First-principles data

anti-Ruddlesden-Popper Sr4P2O (I4/mmm), conduction electrons; r2SCAN + SOC; highest power factor over relaxation time (300 K) 2.7 ×10¹⁰ W/(m K² s); highest power factor over relaxation time (600 K) 7.3 ×10¹⁰ W/(m K² s); highest power factor over relaxation time (900 K) 13 ×10¹⁰ W/(m K² s)